DFT results

[r2SCAN] (10-10) Nb₂Mn₃Ni surface in P6₃/mmc, outermost layer Mn, subsurface 2 Nb: shift of the outer Mn atoms toward the vacuum, relative to the slab midplane = 0.15 Å
[HSE06] monoclinic FeAsO₄ in P2₁/c (remark: not the ground state): net magnetization = 0.83 μ_B/atom